{"compound": "CdY₂ScC", "space_group": "P4/mmm", "method": "OFR2", "ΔH_f [eV per atom]": -0.50}
{"compound": "NiCr₂Te₆", "space_group": "P3̄1m", "method": "r2SCAN+rVV10", "density of states at the Fermi level [per eV per atom]": 0.41}
{"compound": "NaSn2S4", "space_group": "R-3m", "method": "r2SCAN, with independent particles", "optical constant k of the film at 193 nm": 1.99, "n (film, λ = 193 nm)": 2.03}
{"compound": "BiInO2", "space_group": "P63/mmc", "system": "(10-10) surface", "method": "r2SCAN+rVV10", "work function φ [eV]": 3.86}
{"compound": "Rb₂ThF₆", "space_group": "P6̄2m", "system": "native fluorine interstitial, under the most favorable growth conditions for the defect", "method": "r2SCAN with HSE06 band edges", "formation energy E_f of the defect with charge 0 for a Fermi level at the top of the valence band [eV]": 1.69, "formation energy E_f of the defect with charge -1 for a Fermi level at the top of the valence band [eV]": 3.87}
{"compound": "ThCr2Si2-type PuCo₂Si₂", "method": "r²SCAN", "bare plasma frequency ω_pl [eV]": 0.75, "Fermi velocity v_F (rms) [×10⁵ m/s]": 1.14, "product of resistivity and mean free path [×10⁻¹⁶ Ω m²]": 115, "smallest principal plasma frequency [eV]": 0.70, "highest plasma frequency ω_p in any direction [eV]": 0.84, "resistivity scaling figure of merit ρλ for the best axis [×10⁻¹⁶ Ω m²]": 110}
{"compound": "Be₃HgS₃Se", "space_group": "P3m1", "method": "HSE", "calculated band gap E_g [eV]": 2.16}
{"compound": "hafnium selenite", "space_group": "P3̄", "method": "r2SCAN+D4", "calculated band gap E_g [eV]": 4.22}
{"compound": "Cu₄Zn₅", "space_group": "I4/mmm", "method": "r²SCAN", "Re(ε) at 633 nm": -11, "imaginary dielectric function ε_2(633 nm)": 14}
{"compound": "Au₂InSb", "space_group": "Amm2", "method": "r²SCAN", "bandwidth of hyperbolic dispersion [eV]": 0.00, "average interband ε₂ between 800 and 2500 nm": 59}
{"compound": "K3VO3S", "space_group": "P21/m", "method": "r2SCAN + SOC", "hole-band spin splitting [meV]": 0.00, "k-linear spin-splitting coefficient of the valence band [eV Å]": 0.00, "spin splitting of the conduction band [meV]": 0.00, "conduction-band spin-splitting coefficient α [eV Å]": 0.00}
{"compound": "CdZn₂STe₂", "space_group": "C222", "system": "biaxial ε_∥ = +1%, (001) plane", "method": "HSE", "lattice constant a [Å]": 4.296, "cell parameter along the b axis [Å]": 7.297, "c [Å]": 9.627, "volumetric mass density [g/cm3]": 5.837, "mean nearest-neighbour distance [Å]": 2.617, "smallest first-neighbour distance of zinc [Å]": 2.502}
{"compound": "Hg₃MgS₂Se₂", "space_group": "Cmm2", "method": "GGA-PBEsol", "Voigt–Reuss–Hill shear modulus [GPa]": 14.57, "Young's modulus (Voigt–Reuss–Hill average) [GPa]": 40.08, "ν_VRH": 0.376, "longitudinal acoustic velocity (polycrystalline average) [km/s]": 3.314, "transverse acoustic velocity v_T in polycrystalline form [km/s]": 1.479, "Debye temperature derived from elastic moduli [K]": 166.8}
{"compound": "C₁₃H₁₁Cl₂N", "space_group": "P1̄", "method": "r2SCAN+rVV10", "hull distance [meV atom⁻¹]": 199, "E_coh per atom [eV per atom]": 5.02, "volumetric mass density [g/cm3]": 1.57}
{"compound": "GaAl₄As₄Sb", "space_group": "I4̄m2", "method": "PET-MAD-S 1.6 (machine-learned potential)", "lowest zone-centre optic mode frequency (negative when imaginary) [cm^-1]": 60.53}
{"compound": "BaSn₂Te₄", "space_group": "I422", "method": "r2SCAN+rVV10", "principal EFG component V_zz at the Te site [×10²¹ V/m²]": -40.6, "quadrupole asymmetry parameter for tellurium": 0.51}